First-principles data

Compound & Space group & System & Theory & Remark & Result \\
\hline
cubic Ni5InSe8 & F-43m, No. 216 & - & r²SCAN & - & average volume per atom 19.7 A^3/atom \\
monoclinic AgNb(PO4)2 & C2/m, No. 12 & Ag-site vacancy, in the growth that favours it most & r²SCAN with HSE06 band edges & further charges may be stable & formation energy (charge -1, Fermi level at VBM) 2.27 eV \\
trigonal NbSn2S2Se4 & P3m1, No. 156 & - & r²SCAN+D3(BJ) & - & average volume per atom 23.8 A^3/atom \\
tetragonal ZrFeGe2 & P4/nmm, No. 129 & - & r²SCAN & - & average spin moment m_s per Fe site including the moments it induces 2.83 Bohr magnetons \\
Ni4In3Sn2Sb & P3m1 & -3.6% biaxial strain in the (0001) plane & CHGNet 0.3.0 (machine-learned potential) & - & total energy per atom referenced to zero strain 7.210 meV atom⁻¹; avg. in-plane stress (+ = tension) -1.145 GPa \\
Sr2Bi2O2S3 & C2/m & Li on Sr's site & r²SCAN with HSE06 band edges & - & (-/0) acceptor level above the valence band 0.01 eV; (-/0) acceptor level below the conduction band 2.07 eV \\
Fd-3m MgCu2(111) on P-62m CaAgAs(10-10) & - & - & r²SCAN+rVV10 & - & shortest interfacial contact distance 2.35 Å \\
CdZn4Te5 & P3m1 & electrons & r²SCAN + SOC & - & maximum PF/τ at 600 K 12 ×10¹⁰ W/(m K² s); maximum PF/τ at 900 K 36 ×10¹⁰ W/(m K² s) \\